Calculated properties

## RbNaHfF6 [P-31c]
r2SCAN meta-GGA results
electron density of states mass: 0.61 m_e
effective density of conduction states at 300 K: 1.2e+19 per cm³
distance to the next conduction band: 0.68 eV
hole mass: 38 m_e
hole density of states mass: 39 m_e
effective density of valence states at 300 K: 6.1e+21 per cm³

## PaPdGeH [P3m1]
r2SCAN meta-GGA results
electron density of states mass: 12 m_e
effective density of conduction states at 300 K: 1.1e+21 per cm³
distance to the next conduction band: 0.14 eV
hole mass: 1.1 m_e
hole density of states mass: 4.1 m_e
effective density of valence states at 300 K: 2.1e+20 per cm³

## CsNiCoCl₆ [P312]
r2SCAN+U+rVV10 results
magnetisation: 0.094 T

## BaInBO3F2 [P63/m]
r2SCAN meta-GGA results
energy of formation: -2.93 eV per atom